First-principles data

Q: What does LDA against the same mixture give for BePt(CN)$_{2}$ in R3m (compare: mixture)?
A: The energy above the competing phase assemblage in the local-density approximation is 421 meV atom⁻¹.

Task: estimate the LDA against the same mixture result for W$_{4}$MoC$_{5}$ in P$\bar{6}$m2 (compare: mixture).
Answer: energy above the competing phase assemblage in the local-density approximation 1 meV atom⁻¹

Task: estimate the LDA against the same mixture result for CeNiAl in P$\bar{6}$2m (compare: mixture).
Answer: energy above the competing phase assemblage in the local-density approximation -44 meV atom⁻¹

Q: What does LDA against the same mixture give for GdGaAl in P$\bar{6}$m2 (compare: mixture)?
A: The energy above the competing phase assemblage in the local-density approximation is 14 meV atom⁻¹.

Q: What does LDA against the same mixture give for MnHf3N3 in P4/mmm (compare: mixture)?
A: The energy above the competing phase assemblage in the local-density approximation is 24 meV atom⁻¹.

Q: What does LDA against the same mixture give for WCoP in Pnma (compare: mixture)?
A: The energy above the competing phase assemblage in the local-density approximation is -60 meV atom⁻¹.

Task: estimate the LDA against the same mixture result for Si$_{2}$(CN$_{2}$)N$_{2}$ in Aea2 (compare: mixture).
Answer: energy above the competing phase assemblage in the local-density approximation 70 meV atom⁻¹

Task: estimate the LDA against the same mixture result for ScTiPt$_{2}$ in Fm$\bar{3}$m (compare: mixture).
Answer: energy above the competing phase assemblage in the local-density approximation 123 meV atom⁻¹

Q: What does LDA against the same mixture give for Pb2S3 in Pnma (compare: mixture)?
A: The energy above the competing phase assemblage in the local-density approximation is 133 meV atom⁻¹.

Q: What does LDA against the same mixture give for KNa(NO$_{2}$)$_{2}$ in C2/m (compare: mixture)?
A: The energy above the competing phase assemblage in the local-density approximation is 47 meV atom⁻¹.

Q: What does LDA against the same mixture give for Sn$_{3}$Ge$_{2}$O$_{10}$ in P2$_{1}$/c (compare: mixture)?
A: The energy above the competing phase assemblage in the local-density approximation is 51 meV atom⁻¹.

Q: What does LDA against the same mixture give for Lu$_{4}$Pd$_{3}$ in I4/mmm (compare: mixture)?
A: The energy above the competing phase assemblage in the local-density approximation is 49 meV atom⁻¹.

Task: estimate the LDA against the same mixture result for cubic NbC (compare: mixture).
Answer: energy above the competing phase assemblage in the local-density approximation 6 meV atom⁻¹

Task: estimate the LDA against the same mixture result for LiPtAl2 in Fm-3m (compare: mixture).
Answer: energy above the competing phase assemblage in the local-density approximation -28 meV atom⁻¹